Simulation summary

## CuAlTeSe (I212121), at 300 K
r²SCAN results
cubic forces at classical thermal displacements percent of harmonic: 20
four phonon percent of heat carrying phonons scattering: 15
tunnelling percent of conductivity: 2

## monoclinic CrPTeS₃ (C2/m), at 300 K
r2SCAN+rVV10 results
cubic forces at classical thermal displacements percent of harmonic: 16
four phonon percent of heat carrying phonons scattering: 11
tunnelling percent of conductivity: 1

## tetragonal Mg₁₄NiMnO₁₆ (P4/mmm), at 300 K
r2SCAN+U results
cubic forces at classical thermal displacements percent of harmonic: 13
four phonon percent of heat carrying phonons scattering: 5

## tetragonal Ba₂CoSi₂O₇ (P4̄2₁m), at 300 K
r2SCAN+U results
cubic forces at classical thermal displacements percent of harmonic: 15
four phonon percent of heat carrying phonons scattering: 6
tunnelling percent of conductivity: 10

## rhombohedral YBiO₃ (R3̄), at 300 K
r²SCAN results
cubic forces at classical thermal displacements percent of harmonic: 16
four phonon percent of heat carrying phonons scattering: 10
tunnelling percent of conductivity: 15

## orthorhombic Nb₅B₆ (Cmmm), at 300 K
r²SCAN results
cubic forces at classical thermal displacements percent of harmonic: 11
four phonon percent of heat carrying phonons scattering: 3
tunnelling percent of conductivity: 0.00

## monoclinic Y₂MgTe₄ (C2/m), at 300 K
r2SCAN+rVV10 results
cubic forces at classical thermal displacements percent of harmonic: 20
four phonon percent of heat carrying phonons scattering: 6
tunnelling percent of conductivity: 4

## orthorhombic YSc₂N₃ (Immm), at 600 K
r²SCAN results
cubic forces at classical thermal displacements percent of harmonic: 15
four phonon percent of heat carrying phonons scattering: 17
tunnelling percent of conductivity: 12

## orthorhombic lead(IV) oxide (Pnma), at 300 K
r²SCAN results
cubic forces at classical thermal displacements percent of harmonic: 16
four phonon percent of heat carrying phonons scattering: 5
tunnelling percent of conductivity: 8

## zabuyelite (lithium carbonate) (C2/c), at 300 K
r²SCAN results
cubic forces at classical thermal displacements percent of harmonic: 14

## monoclinic NaBS₂O₈ (P2/c), at 300 K
r²SCAN results
cubic forces at classical thermal displacements percent of harmonic: 13

## monoclinic SrCo₂O₄ (P2₁/m), at 600 K
r2SCAN+U results
cubic forces at classical thermal displacements percent of harmonic: 18
four phonon percent of heat carrying phonons scattering: 6
tunnelling percent of conductivity: 4

## monoclinic Sr₂LuRuO₆ (P2₁/c), at 600 K
r²SCAN results
cubic forces at classical thermal displacements percent of harmonic: 22
four phonon percent of heat carrying phonons scattering: 16
tunnelling percent of conductivity: 29

## SnSe (P21/m), at 300 K
r2SCAN+rVV10 results
cubic forces at classical thermal displacements percent of harmonic: 24
four phonon percent of heat carrying phonons scattering: 15
tunnelling percent of conductivity: 7

## rhombohedral PbBi₂Po₂S₂ (R3̄m), at 300 K
r2SCAN+rVV10 results
cubic forces at classical thermal displacements percent of harmonic: 22
four phonon percent of heat carrying phonons scattering: 13
tunnelling percent of conductivity: 20

## orthorhombic TlCuZrS₃ (Cmcm), at 300 K
r²SCAN results
cubic forces at classical thermal displacements percent of harmonic: 22
four phonon percent of heat carrying phonons scattering: 19
tunnelling percent of conductivity: 11